Computed values

DFT-r2SCAN run on tetragonal BaZnSbF (space group #129) finished: interband part of Im ε(ω) at a photon energy of 0.5 eV = 0.02, interband part of Im ε(ω) at a photon energy of 0.75 eV = 0.02, interband part of Im ε(ω) at a photon energy of 1 eV = 0.10, interband part of Im ε(ω) at a photon energy of 1.25 eV = 0.15, interband part of Im ε(ω) at a photon energy of 1.5 eV = 0.16, interband part of Im ε(ω) at a photon energy of 2 eV = 1.0
r2SCAN with HSE06 band edges run on chalcopyrite BeGeP₂, Sb substitutional on Ge (Sb_{Ge}), in the growth environment that most promotes this defect (remark: further charges may be stable) finished: formation energy at the VBM for charge state +1 = 0.43 eV, formation energy at the VBM for charge state 0 = 1.82 eV
r2SCAN+rVV10 and r2SCAN run on trigonal ordered Mg₀.₅Hg₀.₅Se (space group #156) (remark: signs depend on the cell's orientation) finished: piezoelectric modulus e15 = 0.19 C/m², piezoelectric modulus e22 = -0.03 C/m², piezoelectric modulus e31 = 0.23 C/m², piezoelectric modulus e33 = -0.39 C/m²
DFT-r2SCAN run on VMn2Si (space group P4/mmm) (remark: doubtful) finished: N(E) within ~0.2 eV of EF = 0.566 states/eV per atom, mean Fermi velocity ⟨vF⟩ = 3.568 10⁵ m/s, spin polarization near EF = -11.38 %, highest spin magnetic moment among all atomic sites = 2.498 μB
r2SCAN+rVV10 run on orthorhombic Bi₃Te (space group #25) finished: calculated density = 9.29 g/cm3
DFT-r2SCAN run on hexagonal RbKNaAs (space group #186) finished: mean atomic volume = 34.2 Å³/atom
PET-OMat-S (machine-learned potential) run on orthorhombic RhPt₂NiAl₄ (space group #65) finished: E_f = -0.89 eV/atom
DFT-r2SCAN run on Sc2Zr2Co2In5 (space group P2/m) finished: bulk elastic modulus = 86 GPa
r2SCAN+rVV10 run on HgCd4Te5 (space group R3m) (remark: without LO-TO splitting) finished: highest optical phonon frequency at Γ = 160 cm^-1
DFT-r2SCAN run on hexagonal Zr₆IrGe₂ (space group #189) finished: D(EF) = 1.11 per eV per atom
r2SCAN+rVV10 run on fcc Au (110) on a rhombohedral SrZrN₂ (101̄4) substrate finished: shortest distance across the interface = 2.11 Å, interfacial dipole shift = 2.15 eV
r2SCAN with HSE06 band edges run on aragonite calcium carbonate (space group #62), Ca monovacancy (V_{Ca}) (remark: further charges may be stable) finished: emission bandwidth at 300 K for electron capture by a center of charge -1 = 0.87 eV
DFT-r2SCAN run on orthorhombic Hf₃B₃C (space group #63) finished: partial DOS of Hf 5d states at EF per eV and Hf atom = 0.43, partial DOS of B 2p states at EF per eV and B atom = 0.077, partial DOS of C 2p states at EF per eV and C atom = 0.11
DFT-HSE06 run on monoclinic calcium hexafluoroplatinate (space group #12) finished: theoretical band-gap energy = 4.87 eV
HSE06 with spin–orbit coupling run on Cu2O (space group Imma) finished: intrinsic Seebeck coefficient at 600 K with DOS scattering = -637 μV K⁻¹, intrinsic Seebeck coefficient at 900 K with DOS scattering = -412 μV K⁻¹
DFT-r2SCAN run on tetragonal Pt₇AuBi₂Sb₂ (space group #139) finished: ħω_p (intraband, unscreened) = 4.49 eV, lowest bare plasma energy over all polarisations = 2.56 eV, energy of the lowest-lying plasmon = 13.60 eV, plasmonic FOM (−Re ε/Im ε) at 633 nm = 0.70, αs (opaque sample) = 31 %, visible light transmittance of a 10 nm film = 26 %